Calculated properties

Q: What does r²SCAN+rVV10 with HSE06 band edges give for N on Te's site in CdBeTe2 (space group I-42d) (in the growth that favours it most)?
A: The defect formation energy with E_F halfway between the VBM and CBM is 2.49 eV.

Q: What does r²SCAN with HSE06 band edges give for a missing lanthanum atom (v(La)) in double perovskite La2MgTiO6 (growth conditions most conducive to defect formation) (remark: further charges may be stable)?
A: The defect formation energy with E_F halfway between the VBM and CBM is 0.96 eV.

Task: estimate the r²SCAN with HSE06 band edges result for a missing copper atom (v(Cu)) in wurtz-kesterite Cu2ZnSiS4 (Wyckoff position 2a at (0, 0.15, 0), chemical potentials most favourable to the defect).
Answer: defect formation energy with E_F halfway between the VBM and CBM -0.38 eV

Task: estimate the r²SCAN with HSE06 band edges result for a missing oxygen atom (v(O)) in monoclinic Ca2Ti3O8 (space group C2/m) (Wyckoff position 4i (0.4, 0, 0.55), at the chemical potential limit that most favours the defect) (remark: further charges may be stable).
Answer: defect formation energy with E_F halfway between the VBM and CBM -1.42 eV

Task: estimate the r²SCAN+rVV10 with HSE06 band edges result for Zn on Ge's site in alpha-GeTe (space group R3m) (in the growth that favours it most) (remark: further charges may be stable).
Answer: defect formation energy with E_F halfway between the VBM and CBM 0.62 eV

Task: estimate the r²SCAN with HSE06 band edges result for interstitial P in zinc-blende AlP (space group F-43m) (in the growth that favours it most).
Answer: defect formation energy with E_F halfway between the VBM and CBM 3.39 eV

Q: What does r²SCAN with HSE06 band edges give for oxygen-site chlorine (Cl(O)) in orthorhombic PbUO4 (space group Pbcm) (8e (0.3, 0.09, 0.58), under optimal growth conditions for forming this defect)?
A: The defect formation energy with E_F halfway between the VBM and CBM is 1.34 eV.

Q: What does r²SCAN with HSE06 band edges give for Cd on Ge's site in zinc-blende GeSi (space group F-43m) (in the growth that favours it most)?
A: The defect formation energy with E_F halfway between the VBM and CBM is 2.24 eV.

Q: What does r²SCAN+rVV10 with HSE06 band edges give for O on S's site in NbS3 (space group P21/c) (site 4e at 0.38 0.16 0.59, in the growth that favours it most)?
A: The defect formation energy with E_F halfway between the VBM and CBM is 1.36 eV.

Q: What does r²SCAN with HSE06 band edges give for a missing potassium atom (v(K)) in hexagonal KAg5S3 (space group P-62c) (Wyckoff position 2a at (0, 0, 0), chemical potentials most favourable to the defect)?
A: The defect formation energy with E_F halfway between the VBM and CBM is 0.50 eV.

Q: What does r²SCAN+rVV10 with HSE06 band edges give for indium-site tin (Sn(In)) in cubic InGa3As4 (space group P-43m) (growth conditions most conducive to defect formation) (remark: further charges may be stable)?
A: The defect formation energy with E_F halfway between the VBM and CBM is -0.06 eV.

Task: estimate the r²SCAN with HSE06 band edges result for carbon-site nitrogen (N(C)) in orthorhombic MgB12C2 (space group Imma) (growth conditions most conducive to defect formation).
Answer: defect formation energy with E_F halfway between the VBM and CBM 2.00 eV

Q: What does r²SCAN with HSE06 band edges give for P vacancy in BaSi7P10 (space group P1) (site 1a at 0.54 0.17 0.91, in the growth that favours it most)?
A: The defect formation energy with E_F halfway between the VBM and CBM is 1.20 eV.

Q: What does r²SCAN+rVV10 with HSE06 band edges give for Sc on Li's site in Cs2LiScCl6 (space group R-3m) (in the growth that favours it most) (remark: further charges may be stable)?
A: The defect formation energy with E_F halfway between the VBM and CBM is -2.40 eV.

Task: estimate the r²SCAN+rVV10 with HSE06 band edges result for selenium-site nitrogen (N(Se)) in orthorhombic Cs2CdSn3Se8 (space group P2_12_12_1) (Wyckoff position 4a at (0.02, 0.11, 0.74), chemical potentials most favourable to the defect) (remark: further charges may be stable).
Answer: defect formation energy with E_F halfway between the VBM and CBM 3.46 eV

Q: What does r²SCAN+rVV10 with HSE06 band edges give for Zr on Y's site in Sr2YAlTe5 (space group Cmc21) (in the growth that favours it most) (remark: further charges may be stable)?
A: The defect formation energy with E_F halfway between the VBM and CBM is 0.22 eV.

Task: estimate the r²SCAN with HSE06 band edges result for a missing oxygen atom (v(O)) in monoclinic Sr2In2O5 (space group C2/m) (Wyckoff position 2a at (0, 0, 0), chemical potentials most favourable to the defect).
Answer: defect formation energy with E_F halfway between the VBM and CBM -0.97 eV

Task: estimate the r²SCAN+rVV10 with HSE06 band edges result for selenium-site fluorine (F(Se)) in monoclinic W2SeS3 (space group Pm) (growth conditions most conducive to defect formation).
Answer: defect formation energy with E_F halfway between the VBM and CBM 1.78 eV

Task: estimate the r²SCAN+rVV10 with HSE06 band edges result for selenium-site oxygen (O(Se)) in monoclinic Sb4(P2Se6)3 (space group P2_1/c) (4e (0.43, 0.14, 0.38), under optimal growth conditions for forming this defect) (remark: further charges may be stable).
Answer: defect formation energy with E_F halfway between the VBM and CBM 0.64 eV

Task: estimate the r²SCAN with HSE06 band edges result for Fe on Dy's site in Dy3AgGeS7 (space group P63) (in the growth that favours it most).
Answer: defect formation energy with E_F halfway between the VBM and CBM 1.19 eV

Task: estimate the r²SCAN with HSE06 band edges result for a gallium antisite on the indium site (Ga(In)) in orthorhombic Ba2InGaO5 (space group Imma) (growth conditions most conducive to defect formation).
Answer: defect formation energy with E_F halfway between the VBM and CBM 0.68 eV

Task: estimate the r²SCAN+rVV10 with HSE06 band edges result for silicon-site aluminum (Al(Si)) in monoclinic SiSe2 (space group P2_1/c) (4e (0.16, 0.15, 0.28), under optimal growth conditions for forming this defect) (remark: further charges may be stable).
Answer: defect formation energy with E_F halfway between the VBM and CBM -0.01 eV

Task: estimate the r²SCAN+rVV10 with HSE06 band edges result for Zn vacancy in MgCdZn2Te4 (space group I-42m) (in the growth that favours it most) (remark: further charges may be stable).
Answer: defect formation energy with E_F halfway between the VBM and CBM 0.88 eV

Q: What does r²SCAN with HSE06 band edges give for oxygen-site chlorine (Cl(O)) in cubic HfOS (space group P2_13) (growth conditions most conducive to defect formation)?
A: The defect formation energy with E_F halfway between the VBM and CBM is 1.50 eV.

Task: estimate the r²SCAN with HSE06 band edges result for a samarium antisite on the cesium site (Sm(Cs)) in monoclinic CsSm(CO3)2 (space group C2/c) (growth conditions most conducive to defect formation) (remark: further charges may be stable).
Answer: defect formation energy with E_F halfway between the VBM and CBM 1.98 eV

Q: What does r²SCAN with HSE06 band edges give for silicon-site arsenic (As(Si)) in moissanite-6H (SiC) (growth environment in which the defect forms most readily, lattice site 2b (1/3, 2/3, 0.83)) (remark: further charges may be stable)?
A: The defect formation energy with E_F halfway between the VBM and CBM is 1.56 eV.

Task: estimate the r²SCAN with HSE06 band edges result for strontium-site lithium (Li(Sr)) in orthorhombic SrSnO3 (space group Cmcm) (growth conditions most conducive to defect formation) (remark: further charges may be stable).
Answer: defect formation energy with E_F halfway between the VBM and CBM 0.81 eV

Q: What does r²SCAN with HSE06 band edges give for zirconium-site cobalt (Co(Zr)) in triclinic Y4Zr3O12 (space group P-1) (Wyckoff position 1a at (0, 0, 0), chemical potentials most favourable to the defect)?
A: The defect formation energy with E_F halfway between the VBM and CBM is 0.89 eV.

Q: What does r²SCAN with HSE06 band edges give for phosphorus-site carbon (C(P)) in monoclinic Be2Ge2AsP3 (space group C2) (2b site (0, 0.78, 0.5), under growth conditions most favorable to the defect)?
A: The defect formation energy with E_F halfway between the VBM and CBM is 1.78 eV.

Task: estimate the r²SCAN with HSE06 band edges result for oxygen-site fluorine (F(O)) in rhombohedral Ba2MgC6O6N6 (space group R-3) (atomic chemical potentials pinned by the products of host decomposition) (remark: further charges may be stable).
Answer: defect formation energy with E_F halfway between the VBM and CBM 2.34 eV

Q: What does r²SCAN with HSE06 band edges give for a missing hafnium atom (v(Hf)) in triclinic Hf2ON2 (space group P1) (Wyckoff position 1a at (0.3, 0.04, 0.75), chemical potentials most favourable to the defect) (remark: further charges may be stable)?
A: The defect formation energy with E_F halfway between the VBM and CBM is 6.06 eV.

Q: What does r²SCAN with HSE06 band edges give for a missing zinc atom (v(Zn)) in defect chalcopyrite ZnGa2Se4 (growth conditions most conducive to defect formation)?
A: The defect formation energy with E_F halfway between the VBM and CBM is 0.75 eV.